DFT results

Within PET-OMat-S (machine-learned potential), intermetallic V2Mn3Al [Cmmm] (under uniaxial strain of -0.8% in the [100] direction) is found to have a frequency of the lowest Γ-point optical mode (negative values denote imaginary frequencies) of 167.8 cm⁻¹.